Computed values

compound; space group; functional; remark; result
rhombohedral Sc₈AsP₃Se₄; R3̄m, #166; r2SCAN meta-GGA; -; unit cell volume (hexagonal axes, 48 atoms) 952.0 Å³
Li5Bi; R32; DFT (PBE); -; "unit cell volume (hexagonal axes) 356.3 Å³; number of atoms in the cell 18"
AuCu3-type ScIn3; Pm-3m; DFT (PBE); -; "unit cell volume (4 atoms) 93.59 Å³; volume per atom 23.40 Å³"
triclinic VN₄; P1̄, #2; DFT (PBEsol); not the ground state; "unit cell volume 40.07 Å³; number of formula units Z 1"
orthorhombic PdCoFe₂; Amm2, #38; MACE-MPA-0 (machine-learned potential); -; "unit cell volume 307.5 Å³; number of formula units Z 6"
SnSi3C; R3m; DFT (PBEsol); -; "unit cell volume (hexagonal axes, Z = 6) 548.2 Å³; volume per atom 18.27 Å³"
monoclinic GaIn₂AlP₃Sb; Pm, #6; r2SCAN meta-GGA; -; "unit cell volume 200.7 Å³; number of formula units Z 1"
trigonal Zn₂SrP₂; P3̄m1, #164; r2SCAN meta-GGA; -; unit cell volume (Z = 1) 102.3 Å³
cubic GaPtOsMn; F4̄3m, #216; DFT (PBE); not the ground state; unit cell volume (Z = 4) 229.1 Å³
monoclinic GaAgSe₂O₈; C2/m, #12; r2SCAN meta-GGA; -; "unit cell volume 319.4 Å³; number of atoms in the cell 24; volume per atom 13.31 Å³"
cubic Ga₅Ca; F4̄3m, #216; DFT (PBE); -; unit cell volume (24 atoms) 497.7 Å³
hexagonal BeCa₇; P6̄m2, #187; PET-OMAD-S (machine-learned potential); -; "unit cell volume 282.4 Å³; number of formula units Z 1; volume per atom 35.29 Å³"
hexagonal PbCa₃O; P6₃/mmc, #194; HSE06 hybrid DFT; -; "unit cell volume 237.1 Å³; number of atoms in the cell 10"
rhombohedral Mo₄Ti; R3̄m, #166; r2SCAN meta-GGA; -; "unit cell volume (hexagonal axes, Z = 3) 234.3 Å³; volume per atom 15.62 Å³"
Sc2CoGa; P4/mmm; MACE-MPA-0 (machine-learned potential); -; "unit cell volume 68.00 Å³; number of atoms in the cell 4"
monoclinic zinc metastannate (ZnSnO₃); C2/m, #12; rigid-ion Morse (force field); -; "unit cell volume 242.5 Å³; number of atoms in the cell 20; volume per atom 12.12 Å³"
orthorhombic Tl₅Pd₁₉; Pmmm, #47; r2SCAN meta-GGA; -; "unit cell volume 390.2 Å³; number of atoms in the cell 24"
tetragonal Zn₂ZrGe; I4/mmm, #139; PET-OMAD-S (machine-learned potential); -; "unit cell volume 133.7 Å³; number of formula units Z 2; volume per atom 16.71 Å³"
TbNiBC; P4/nmm; r2SCAN meta-GGA; -; "unit cell volume 96.96 Å³; number of formula units Z 2"
hexagonal PtSrP; P6̄m2, #187; LAK; -; "unit cell volume 67.59 Å³; number of formula units Z 1; volume per atom 22.53 Å³"
hexagonal InTi₆Ge; P6̄m2, #187; HSE06 hybrid DFT; -; "unit cell volume 134.4 Å³; number of formula units Z 1"
GeV3C3Sn; Pmm2; rSCAN; -; "unit cell volume 116.5 Å³; number of formula units Z 1; volume per atom 14.56 Å³"
cubic lead sulfide (PbS); F4̄3m, #216; N12-SX; -; "unit cell volume 287.8 Å³; number of atoms in the cell 8; volume per atom 35.97 Å³"
cubic HgCaSi; F4̄3m, #216; r2SCAN+rVV10; -; "unit cell volume (Z = 4) 286.7 Å³; volume per atom 23.89 Å³"